| crystal | space group | functional | result |
|---|---|---|---|
| cubic AgCdSb | F-43m | PBEsol | cell volume V (Z = 4) 281.2 Å³ |
| tiemannite (HgSe) | - | PBE | unit cell volume (8 atoms) 246.0 Å³; volume per atom 30.76 Å³ |
| monoclinic Ca3Ga4Al7 | C2/m | r2SCAN | unit cell volume 545.7 Å³; number of atoms in the cell 28; volume per atom 19.49 Å³ |
| Tm4S3 | Cmmm | r2SCAN | unit cell volume 305.5 Å³; number of formula units Z 2 |
| tetragonal MgSn3O4 | P4mm | rVV10 | cell volume (8 atoms) 146.6 Å³; volume per atom 18.33 Å³ |
| hexagonal GeC | P63/mmc | PBE+D3(BJ) | volume of the unit cell 70.49 Å³; number of atoms in the cell 4 |
| orthorhombic Gd2ThSiO4N2 | Cmc21 | HSE06 | conventional cell volume (40 atoms) 558.8 Å³; volume per atom 13.97 Å³ |
| TiHf2NbSi4 | Pmmm | MACE-MPA-0 (machine-learned potential) | unit cell volume 131.9 Å³; number of atoms in the cell 8 |
| tetragonal TaCrIr6 | P4/mmm | r2SCAN | unit cell volume (8 atoms) 115.4 Å³ |
| triclinic HgZn3S2Se2 | P1 | PBE | unit-cell volume 187.3 Å³; number of formula units Z 1; volume per atom 23.42 Å³ |
| trigonal AuCu2InSn4 | P-3m1 | r2SCAN | unit-cell volume (Z = 1) 176.3 Å³; volume per atom 22.04 Å³ |
| monoclinic Cs3La3S3Te2Se | Cm | PBEsol+D3(BJ) | cell volume V (24 atoms) 808.2 Å³ |
| trigonal CsKNaP | P-3m1 | HSE06 | volume of the conventional unit cell 294.8 Å³; number of atoms in the cell 8 |
| trigonal Zr2SSe3 | P3m1 | PBE+D3(BJ) | cell volume 141.9 Å³; number of formula units Z 1 |
| orthorhombic Ni2Co7 | Immm | SevenNet-0 (machine-learned potential) | cell volume (18 atoms) 195.3 Å³ |
| niningerite (MgS) | - | PBE | cell volume 142.8 Å³; number of atoms in the cell 8 |